First-principles data

Task: estimate the DFT (r2SCAN) result for Ga₃BN₄ in P4̄3m, cubic.
Answer: volume of the unit cell 78.28 Å³ and number of formula units Z 1

Q: What does r²SCAN+rVV10 give for C₁₀H₁₅NO₃ in P2₁, monoclinic?
A: The volume of the conventional unit cell is 440.8 Å³, the number of atoms in the cell is 58 and the volume per atom is 7.600 Å³.

Q: What does DFT (PBEsol) give for palladium phosphide sulfide in P2₁3, cubic?
A: The volume of the unit cell (12 atoms) is 193.9 Å³.

Q: What does DFT (PBE) give for HfTiMo₂Si₄ in Pmm2, orthorhombic?
A: The unit cell volume is 125.6 Å³ and the number of formula units Z is 1.

Task: estimate the PET-OMat-S (machine-learned potential) result for CdHgSSe in R3m, rhombohedral.
Answer: conventional cell volume (hexagonal axes) 341.2 Å³ and number of formula units Z 3

Task: estimate the DFT (r2SCAN) result for cadmium orthosilicate in I4̄2d, tetragonal.
Answer: unit cell volume (28 atoms) 383.7 Å³

Q: What does r²SCAN+rVV10 give for Ti₂TaMoSe₈ in Cm, monoclinic?
A: The conventional cell volume is 527.1 Å³ and the number of atoms in the cell is 24.

Q: What does r²SCAN+rVV10 give for zinc sulphate in F4̄3m, cubic?
A: The unit-cell volume (Z = 4) is 470.3 Å³.

Q: What does PET-OMAD-S (machine-learned potential) give for ordered GeS₀.₃₇₅Se₀.₆₂₅ in P2/m, monoclinic?
A: The unit-cell volume (16 atoms) is 329.2 Å³ and the volume per atom is 20.57 Å³.

Task: estimate the rev-vdW-DF2 result for Hf₂ZrSnSeS₇ in P1, triclinic.
Answer: conventional cell volume (12 atoms) 279.9 Å³

Task: estimate the DFT (r2SCAN) result for Al₅Ge in Cmmm, orthorhombic.
Answer: unit cell volume (12 atoms) 195.2 Å³

Q: What does DFT (PBEsol) give for LaTi₃ in P6̄m2, hexagonal?
A: The unit-cell volume is 79.56 Å³ and the number of formula units Z is 1.

Task: estimate the mBEEF result for Zr3Pt3Ge2C in I-4m2.
Answer: unit-cell volume (18 atoms) 327.7 Å³ and volume per atom 18.20 Å³

Q: What does MACE-MPA-0 (machine-learned potential) give for Sc₃TiIr₄ in P4/mmm, tetragonal (remark: doubtful: it relaxed to a cell whose proportions differ from the given one's by over 8%)?
A: The volume of the unit cell (Z = 1) is 131.2 Å³ and the volume per atom is 16.40 Å³.

Q: What does r²SCAN+D3(BJ) give for ZrS2 in R-3m?
A: The unit cell volume (hexagonal axes, 9 atoms) is 209.1 Å³ and the volume per atom is 23.23 Å³.

Task: estimate the DFT (PBEsol) result for CoNiV₂Sb₄ in P312, trigonal (remark: doubtful: it relaxed to a cell whose proportions differ from the given one's by over 8%).
Answer: conventional cell volume 427.6 Å³ and number of formula units Z 3

Q: What does r²SCAN+rVV10 give for InSb₄Te₇ in P3̄m1, trigonal?
A: The volume of the unit cell (Z = 1) is 386.2 Å³.

Q: What does DFT (r2SCAN) give for SrMg₃Cd₂ in P6/mmm, hexagonal?
A: The unit cell volume (Z = 1) is 156.7 Å³ and the volume per atom is 26.12 Å³.

Q: What does MACE-MPA-0 (machine-learned potential) give for lanthanum oxybromide in P4/nmm, tetragonal?
A: The cell volume V is 128.0 Å³ and the number of formula units Z is 2.

Task: estimate the DFT (r2SCAN) result for CoAl6 in Cmcm.
Answer: volume of the unit cell 410.2 Å³ and number of formula units Z 4

Task: estimate the HSE06+D3(BJ) result for BiSbTe₃ in P2/m, monoclinic.
Answer: cell volume (10 atoms) 313.3 Å³

Q: What does MACE-MPA-0 (machine-learned potential) give for RbScC₂S₆ in R3̄, rhombohedral (remark: doubtful: it relaxed to a cell whose proportions differ from the given one's by over 8%)?
A: The cell volume V (hexagonal axes, Z = 3) is 737.6 Å³.

Task: estimate the vdW-DF2 result for sodium yttrium oxide in R3m, rhombohedral.
Answer: unit cell volume (hexagonal axes, 12 atoms) 182.6 Å³

Q: What does hybrid DFT (HSE06) give for La₃CuSiSe₇ in P6₃, hexagonal?
A: The volume of the conventional unit cell is 612.6 Å³ and the number of atoms in the cell is 24.

Q: What does hybrid DFT (HSE06) give for Gd₂Ru₃Pt in R3̄m, rhombohedral?
A: The volume of the unit cell (hexagonal axes) is 324.3 Å³ and the number of atoms in the cell is 18.

Task: estimate the DFT (PBE) result for LuBi2FeO6 in R3.
Answer: volume of the conventional unit cell (hexagonal axes, 30 atoms) 425.5 Å³ and volume per atom 14.18 Å³

Task: estimate the WC result for ZrIrSb in F-43m.
Answer: conventional cell volume (12 atoms) 250.2 Å³

Task: estimate the RPBE result for cubic niobium monocarbide.
Answer: volume of the conventional unit cell 90.95 Å³ and number of atoms in the cell 8

Task: estimate the DFT (r2SCAN) result for Fe₃PtO in Pm3̄m, cubic.
Answer: unit cell volume 61.10 Å³ and number of atoms in the cell 5

Task: estimate the hybrid DFT (HSE06) result for ZnBeAsH in P3m1, trigonal.
Answer: unit-cell volume 51.59 Å³ and number of formula units Z 1

Q: What does r²SCAN+rVV10 give for Ni₃Cu₇ in R3̄m, rhombohedral?
A: The unit-cell volume (hexagonal axes) is 330.0 Å³ and the number of atoms in the cell is 30.

Q: What does DFT (LDA) give for B₄P₃Sb in Amm2, orthorhombic?
A: The cell volume V (16 atoms) is 203.8 Å³.